Simulation summary

Formula  Space group  Case  Functional  Result
Pb5(PO4)3Cl  P63/m  -  B3LYP  calculated band gap 5.06 eV
(110)-oriented B2 IrAl surface  -  -  RPBE  adsorption energy of O by RPBE 0.04 eV; adsorption energy of OH by RPBE -0.09 eV; adsorption energy of O less that of OH by RPBE 0.13 eV
Sr₃GaN₃  P6₃/m  Mg-on-Ga substitution (Mg_Ga), in the growth limit that most favours this defect  r2SCAN with HSE06 band edges  formation energy with Fermi level in mid gap 1.66 eV
CaWF5  C2/c  (11-2) surface, ending in 2 F over F, from the bulk band edges  HSE06  surface electron affinity 2.14 eV